{"formula": "CaLa3Cu2", "sg": "Pmc21", "xc": "r²SCAN", "cell volume V [Å³]": 338.6, "number of atoms in the cell": 12}
{"formula": "H2NiO2", "sg": "P-3m1", "xc": "r2SCAN+rVV10", "cell volume V (Z = 1) [Å³]": 37.18}
{"formula": "Sn5Pb4Si3", "sg": "P3m1", "xc": "PBEsol", "cell volume V (12 atoms) [Å³]": 391.1}
{"formula": "SiGe", "sg": "No. 166", "xc": "GFN1-xTB (tight binding)", "cell volume V (hexagonal axes) [Å³]": 276.4, "number of formula units Z": 6, "volume per atom [Å³]": 23.03}
{"formula": "CaGaAl3ON4", "sg": "No. 160", "xc": "r²SCAN", "cell volume V (hexagonal axes, Z = 3) [Å³]": 338.7}
{"formula": "Si5Ge3C2", "sg": "Cm", "xc": "PBEsol", "cell volume V [Å³]": 329.1, "number of formula units Z": 2, "volume per atom [Å³]": 16.45}
{"formula": "LuAuSn", "sg": "No. 216", "xc": "r²SCAN", "cell volume V (12 atoms) [Å³]": 288.4}
{"formula": "YNiZn4", "sg": "No. 66", "xc": "r²SCAN", "cell volume V (24 atoms) [Å³]": 379.0}